Calculated properties

1. glassy HfSiO4, Y at the Hf position, site average: r2SCAN meta-GGA (remark: the same calculation in HSE06 failed its lab check; a learned potential made the glass) transition level above valence band (0/-1) 0.54 eV
2. YAgSe2 [P212121], Sr at the Ag position: r2SCAN with HSE06 band edges transition level above valence band (+1/0) 2.00 eV, transition level below conduction band (+1/0) 0.05 eV
3. monoclinic HfO2 [P21/c], F on O's site next to interstitial N: PBE0 (remark: F_O–N_i(-2) can rearrange into a lower defect; F_O–N_i can rearrange into a lower defect; at or just beyond a band edge in HSE06) transition level above valence band (-2/-4) 6.18 eV, transition level below conduction band (-2/-4) 0.27 eV
4. Ag5(PO4)Se [P4/nmm], interstitial Ag: HSE06 hybrid DFT transition level above valence band (+1/0) 1.33 eV, transition level below conduction band (+1/0) 0.02 eV
5. GaAl2N3 [Cm], Al monovacancy, Wyckoff position 2a (0.39, 0, 0.28): r2SCAN with HSE06 band edges transition level above valence band (-2/-3) 2.92 eV, transition level below conduction band (-2/-3) 1.77 eV
6. Ba2Bi2O5 [P21/c], Pb at the Bi position: r2SCAN with HSE06 band edges transition level above valence band (+1/-1) 0.96 eV, transition level below conduction band (+1/-1) 1.98 eV
7. ordered Hf0.5Zr0.5O2 [Cmmm], Ge at the Zr position: DD-RSH-CAM transition level above valence band (+2/+1) 0.95 eV, transition level below conduction band (+2/+1) 5.49 eV, transition level above valence band (+1/0) 1.63 eV, transition level below conduction band (+1/0) 4.82 eV, transition level above valence band (0/-2) 4.63 eV, transition level below conduction band (0/-2) 1.82 eV
8. Ag2HgSiS4 [I-42m], S monovacancy: r2SCAN with HSE06 band edges transition level above valence band (+2/0) 0.58 eV, transition level below conduction band (+2/0) 0.95 eV
9. Si, Bi–vacancy pair: r2SCAN meta-GGA transition level above valence band (+1/0) 0.04 eV, transition level above valence band (0/-1) 0.56 eV
10. β-PbTeO3, vanadium at the Te position: HSE06 hybrid DFT (remark: further charges may be stable) transition level above valence band (+1/0) 2.90 eV, transition level below conduction band (+1/0) 0.93 eV, transition level above valence band (0/-1) 3.38 eV, transition level below conduction band (0/-1) 0.44 eV
11. MgO, N in an interstitial position: r2SCAN with HSE06 band edges transition level above valence band (+2/+1) 0.21 eV, transition level below conduction band (+2/+1) 6.33 eV, transition level above valence band (+1/0) 2.47 eV, transition level below conduction band (+1/0) 4.07 eV, transition level above valence band (0/-1) 3.94 eV, transition level below conduction band (0/-1) 2.60 eV
12. KSb [P21/c], N at the Sb position, on the 4e position, fractional coordinates 0.32, 0.6, 0.29: HSE06 hybrid DFT transition level above valence band (+1/0) 0.34 eV, transition level below conduction band (+1/0) 0.89 eV
13. Cu2HfSe3 [C2/m], F at the Se position, Wyckoff position 4i (0.42, 0, 0.65): HSE06 hybrid DFT transition level above valence band (+1/0) 1.21 eV, transition level below conduction band (+1/0) 0.06 eV
14. Mg3Al14O24 [Cm], Ni on Mg's site, site 2a at 0.17 0 0.42: r2SCAN with HSE06 band edges (remark: further charges may be stable) transition level above valence band (+1/0) 1.87 eV, transition level below conduction band (+1/0) 4.56 eV, transition level above valence band (0/-1) 5.02 eV, transition level below conduction band (0/-1) 1.41 eV
15. β-Ga2O3, Hf at the Ga position neighboring Ti at the Ga position: PBE0 transition level above valence band (+2/+1) 3.52 eV
16. glassy Al2HfO5, H at the O position, site average: r2SCAN meta-GGA (remark: the same calculation in HSE06 failed its lab check; a learned potential made the glass) transition level above valence band (+1/0) 4.03 eV, transition level above valence band (0/-1) 4.01 eV, transition level above valence band (+1/-1) 4.02 eV
17. B-Ta2O5 [C2/c], interstitial N: HSE06 hybrid DFT transition level above valence band (0/-1) 2.97 eV, transition level below conduction band (0/-1) 1.73 eV, transition level above valence band (-1/-3) 3.74 eV, transition level below conduction band (-1/-3) 0.96 eV
18. AgZnAlF6 [P-31c], F monovacancy: r2SCAN with HSE06 band edges transition level above valence band (+1/-1) 3.05 eV, transition level below conduction band (+1/-1) 1.59 eV
19. Cs2RbInP2 [Ibam], antisite In on the Rb sublattice: HSE06 hybrid DFT (remark: further charges may be stable) transition level above valence band (+2/0) 0.43 eV, transition level below conduction band (+2/0) 1.12 eV
20. ZnSe, Hf at the Zn position: r2SCAN with HSE06 band edges (remark: further charges may be stable) transition level above valence band (+2/+1) 1.60 eV, transition level below conduction band (+2/+1) 0.82 eV
21. MgZnS2 [P-4m2], Al on Mg's site: DD-RSH-CAM (remark: further charges may be stable) transition level above valence band (+1/-1) 4.63 eV, transition level below conduction band (+1/-1) 0.08 eV
22. Lu2Ti4O11 [C2/c], Zr on Lu's site: HSE06 hybrid DFT (remark: further charges may be stable) transition level above valence band (+1/0) 4.15 eV, transition level below conduction band (+1/0) 0.66 eV
23. Sr3In2P4 [Pnnm], Dy at the Sr position, Wyckoff position 2a (0, 0, 0): r2SCAN+rVV10 with HSE06 band edges (remark: 4f levels left out) transition level above valence band (+1/0) 1.32 eV, transition level below conduction band (+1/0) 0.01 eV
24. LaSbS2Br2 [P21/c], O at the Br position, on the 4e position, fractional coordinates 0.34, 0.18, 0.66: HSE06 hybrid DFT transition level above valence band (+1/-1) 0.65 eV, transition level below conduction band (+1/-1) 2.34 eV